First-principles data

Calculations on Y4PuSe5 in Immm with DFT-r2SCAN yield a magnetic moment per atom of 0.0 Bohr magnetons per atom.

Calculations on interstitial Se in BaIn2Se4 in Fddd with r²SCAN+rVV10 with HSE06 band edges yield a (+2/+1) charge transition level above the VBM of 0.34 eV, a (+2/+1) charge transition level below the CBM of 2.33 eV, a (+1/0) charge transition level above the VBM of 0.50 eV, a (+1/0) charge transition level below the CBM of 2.17 eV, a (0/−2) charge transition level above the VBM of 1.74 eV and a (0/−2) charge transition level below the CBM of 0.94 eV.

With r²SCAN with HSE06 band edges, we obtain for a Li atom occupying a Sr lattice site in cubic SrCa3O4 in Pm-3m (remark: further charges may be stable) a zero-phonon line for electron capture in charge state 0 of 4.11 eV, a lattice relaxation energy for electron capture by the 0 charge state of 0.97 eV, an average phonon energy for electron capture in charge state 0 of 48 meV, a lower bound to the Huang-Rhys S factor for electron capture at a centre in charge state 0 of 20.1, a classical barrier for electron capture by multiphonon emission at a center of charge 0 of 2.54 eV and an emission peak energy for radiative electron capture in charge state 0 of 3.14 eV.

Calculations on tetragonal CuCd2GaTe4 in I-42m with HSE06 with spin–orbit coupling yield a Seebeck coefficient Sa of the undoped material at 600 K of -600 uV/K, a Seebeck coefficient Sa of the undoped material at 900 K of -390 uV/K, an intrinsic Seebeck coefficient along the c axis at 600 K of -549 uV/K and an intrinsic Seebeck coefficient along the c axis at 900 K of -306 uV/K.

Calculations on Li3AgBr4 in I-42m with r²SCAN+SOC yield an average electron effective mass of 0.39 m_e.

With DFT-r2SCAN, we obtain for orthorhombic KIn(TeO3)2 in Pnma a theoretical direct band gap of 3.34 eV.

Calculations on trigonal IrC6N6H3 in P-31m with DFT-PBEsol yield an elastic-constant Debye temperature TD of 420.1 K.

Calculations on rhombohedral HfTaC2 in R-3m with DFT-r2SCAN yield a bulk modulus B0 of 292 GPa.